Calculated properties

LaCuMg$_{2}$S$_{4}$ (space group Cmcm, orthorhombic), holes; HSE06+SOC; absolute Seebeck coefficient S(T = 900 K) at doping level N = 1e+18 cm⁻³ 694 uV/K; absolute Seebeck coefficient S(T = 900 K) at doping level N = 1e+19 cm⁻³ 496 uV/K; absolute Seebeck coefficient S(T = 900 K) at doping level N = 1e+20 cm⁻³ 301 uV/K; absolute Seebeck coefficient S(T = 900 K) at doping level N = 1e+21 cm⁻³ 133 uV/K
BaYCuSeS2 (space group Cmcm), holes; r²SCAN+SOC; absolute Seebeck coefficient S(T = 900 K) at doping level N = 1e+18 cm⁻³ 703 uV/K; absolute Seebeck coefficient S(T = 900 K) at doping level N = 1e+19 cm⁻³ 509 uV/K; absolute Seebeck coefficient S(T = 900 K) at doping level N = 1e+20 cm⁻³ 314 uV/K; absolute Seebeck coefficient S(T = 900 K) at doping level N = 1e+21 cm⁻³ 138 uV/K
AgCuIn$_{2}$Te$_{4}$ (space group I$\bar{4}$2m, tetragonal), electrons; r²SCAN+SOC (remark: The undoped crystal's own electrons and holes change the coefficient by 10 μV/K or more up to 10¹⁹ per cm³ at 600 K and up to 10¹⁹ at 900 K, and the second set's often at heavier doping and lower temperature too. Those values hang on the gap, and on giving electrons and holes the same relaxation time. r2SCAN usually makes a gap too narrow. HSE06 gives these bands a gap of 0.52 eV); absolute Seebeck coefficient S(T = 900 K) at doping level N = 1e+18 cm⁻³ -124 uV/K; absolute Seebeck coefficient S(T = 900 K) at doping level N = 1e+19 cm⁻³ -171 uV/K; absolute Seebeck coefficient S(T = 900 K) at doping level N = 1e+20 cm⁻³ -137 uV/K
Mg$_{2}$SnS$_{4}$ (space group Pnma, orthorhombic), holes; HSE06+SOC; absolute Seebeck coefficient S(T = 900 K) at doping level N = 1e+18 cm⁻³ 775 uV/K; absolute Seebeck coefficient S(T = 900 K) at doping level N = 1e+19 cm⁻³ 576 uV/K; absolute Seebeck coefficient S(T = 900 K) at doping level N = 1e+20 cm⁻³ 379 uV/K; absolute Seebeck coefficient S(T = 900 K) at doping level N = 1e+21 cm⁻³ 188 uV/K
Al$_{5}$Sb$_{3}$Te$_{3}$ (space group Pmm2, orthorhombic), holes; HSE06+SOC; absolute Seebeck coefficient S(T = 900 K) at doping level N = 1e+18 cm⁻³ 614 uV/K; absolute Seebeck coefficient S(T = 900 K) at doping level N = 1e+19 cm⁻³ 417 uV/K; absolute Seebeck coefficient S(T = 900 K) at doping level N = 1e+20 cm⁻³ 222 uV/K; absolute Seebeck coefficient S(T = 900 K) at doping level N = 1e+21 cm⁻³ 64 uV/K
2H-PbI$_{2}$, electrons; HSE06+SOC; absolute Seebeck coefficient S(T = 900 K) at doping level N = 1e+18 cm⁻³ -570 uV/K; absolute Seebeck coefficient S(T = 900 K) at doping level N = 1e+19 cm⁻³ -373 uV/K; absolute Seebeck coefficient S(T = 900 K) at doping level N = 1e+20 cm⁻³ -191 uV/K; absolute Seebeck coefficient S(T = 900 K) at doping level N = 1e+21 cm⁻³ -58 uV/K
LiNbO2 (space group R3m), holes; HSE06+SOC; absolute Seebeck coefficient S(T = 900 K) at doping level N = 1e+18 cm⁻³ 602 uV/K; absolute Seebeck coefficient S(T = 900 K) at doping level N = 1e+19 cm⁻³ 405 uV/K; absolute Seebeck coefficient S(T = 900 K) at doping level N = 1e+20 cm⁻³ 217 uV/K; absolute Seebeck coefficient S(T = 900 K) at doping level N = 1e+21 cm⁻³ 99 uV/K
γ-Ge$_{3}$N$_{4}$ (space group Fd$\bar{3}$m, cubic), holes; HSE06+SOC; absolute Seebeck coefficient S(T = 900 K) at doping level N = 1e+18 cm⁻³ 865 uV/K; absolute Seebeck coefficient S(T = 900 K) at doping level N = 1e+19 cm⁻³ 667 uV/K; absolute Seebeck coefficient S(T = 900 K) at doping level N = 1e+20 cm⁻³ 468 uV/K; absolute Seebeck coefficient S(T = 900 K) at doping level N = 1e+21 cm⁻³ 271 uV/K
Sb$_{2}$Se$_{3}$ (space group P2$_{1}$/m, monoclinic), electrons; r²SCAN+SOC (remark: The undoped crystal's own electrons and holes change the coefficient by 10 μV/K or more up to 10¹⁹ per cm³ at 600 K and up to 10¹⁹ at 900 K, and the second set's often at heavier doping and lower temperature too. Those values, of which some even have their sign reversed, hang on the gap, and on giving electrons and holes the same relaxation time. r2SCAN usually makes a gap too narrow. HSE06 gives these bands a gap of 0.42 eV); absolute Seebeck coefficient S(T = 900 K) at doping level N = 1e+19 cm⁻³ -152 uV/K; absolute Seebeck coefficient S(T = 900 K) at doping level N = 1e+20 cm⁻³ -204 uV/K; absolute Seebeck coefficient S(T = 900 K) at doping level N = 1e+21 cm⁻³ -100 uV/K
LiMgAuSn (space group F$\bar{4}$3m, cubic), holes; HSE06+SOC; absolute Seebeck coefficient S(T = 900 K) at doping level N = 1e+18 cm⁻³ -1 uV/K; absolute Seebeck coefficient S(T = 900 K) at doping level N = 1e+19 cm⁻³ -1 uV/K; absolute Seebeck coefficient S(T = 900 K) at doping level N = 1e+20 cm⁻³ -1 uV/K; absolute Seebeck coefficient S(T = 900 K) at doping level N = 1e+21 cm⁻³ 4 uV/K
AlSiP (space group P3m1, trigonal), electrons; r²SCAN+SOC; absolute Seebeck coefficient S(T = 900 K) at doping level N = 1e+18 cm⁻³ -651 uV/K; absolute Seebeck coefficient S(T = 900 K) at doping level N = 1e+19 cm⁻³ -456 uV/K; absolute Seebeck coefficient S(T = 900 K) at doping level N = 1e+20 cm⁻³ -265 uV/K; absolute Seebeck coefficient S(T = 900 K) at doping level N = 1e+21 cm⁻³ -114 uV/K
C$_{4}$H$_{6}$ClLiO$_{6}$ (space group P$\bar{1}$, triclinic), electrons; HSE06+SOC (remark: The electrons are so heavy that they may hop rather than move in bands, which the calculation assumes); absolute Seebeck coefficient S(T = 900 K) at doping level N = 1e+18 cm⁻³ -788 uV/K; absolute Seebeck coefficient S(T = 900 K) at doping level N = 1e+19 cm⁻³ -589 uV/K; absolute Seebeck coefficient S(T = 900 K) at doping level N = 1e+20 cm⁻³ -390 uV/K; absolute Seebeck coefficient S(T = 900 K) at doping level N = 1e+21 cm⁻³ -188 uV/K